Computed values

r²SCAN+U gives K₂Cu(SeO₄)₂ (space group P1̄) a Curie–Weiss temperature of 0.45 K.

r²SCAN+U predicts that Ca₅Co₂Sc₂O₁₂ (space group C2) has a Curie–Weiss temperature of -2.2 K.